First-principles data

* BBi₂Sc₆ in Fm3̄m, cubic: DFT (r2SCAN) wavelength of the dip in reflectivity 480 nm, reflectance at the dip 40 %
* PtSc₃Zn₂(202̄1) surface in P3̄m1, trigonal: DFT (r2SCAN) WF 3.39 eV
* CuHfNiZr in Amm2, orthorhombic: DFT (r2SCAN) bulk resistivity times mean free path along the axis where the product is largest 18.4 ×10⁻¹⁶ Ω m², current spin polarization -4 %
* AuCo₄Sc in F4̄3m, cubic: DFT (r2SCAN) D_calc 9.925 g/cc, avg. NN distance rNN 2.546 Å, unit-cell parameter a 6.838 Å, avg. NN distance at the Co site (6 neighbors) 2.417 Å
* ferroelectric LiNbO₃, Nb 3d5/2 XPS peak: hybrid DFT (HSE06) core-level-to-VBM binding energy difference 202.68 eV
* MgNi2Pd9Te2 in P4/mmm: DFT (PBEsol) magnetic moment 0.00 Bohr magnetons per atom
* IrTa₂Te₆ in C2/m, monoclinic: r2SCAN+rVV10 C11 47.2 GPa, C12 26.9 GPa, C13 44.3 GPa, C22 103 GPa, C23 39.5 GPa, C33 88.7 GPa
* SiC6N4H8F6 in Cmmm: r2SCAN with spin–orbit coupling r²SCAN energy gap with spin-orbit interaction 3.69 eV